Computed values

According to r²SCAN, orthorhombic Sr3Pt2Al9 in Immm, #71 has an energy above hull of 122 meV/atom, a cohesive energy of 4.04 eV/atom, a states at Fermi level of 0.39 per eV per atom, an unenhanced Sommerfeld coefficient of 13.0 mJ/(mol K²), a density of 5.03 g/cm³ and a formation energy with spin-orbit coupling of -0.525 eV/atom.
According to r²SCAN, non-crystalline molybdenum-boron (72 at.% Mo and 28 at.% B) (remark: a learned potential made the glass) has a vibrational entropy at 300 K of 3.04 k_B per atom and a zero-point energy of 51.2 meV/atom.